DFT results

When La₂NiO₃F₂ (space group Cccm, No. 66) is calculated with DFT-r2SCAN, the Neel temperature is 189 K, the mean field temperature is 382 K and the Curie Weiss temperature is -362 K. We ran r2SCAN+U on MgCrP₂O₇ (space group C2, No. 5) and found that its Neel temperature is 4.8 K, its mean field temperature is 6.6 K, its Curie Weiss temperature is 2.9 K, its magnon bandwidth is 1.5 meV, its fastest magnon speed is 0.31 km/s and its slowest magnon speed is 0.11 km/s. We ran r2SCAN+U on Tl2CdFeF6 (space group Immm) and found that its Neel temperature is 3.5 K, its mean field temperature is 7.6 K, its Curie Weiss temperature is -19 K, its magnon bandwidth is 1.8 meV, its fastest magnon speed is 1.2 km/s and its slowest magnon speed is 0.27 km/s. When potassium hypomanganate (space group I-42m, No. 121) is calculated with r2SCAN+U, the Neel temperature is 1.7 K, the mean field temperature is 2.4 K, the Curie Weiss temperature is -4.4 K, the magnon bandwidth is 0.82 meV, the fastest magnon speed is 0.43 km/s and the slowest magnon speed is 0.30 km/s.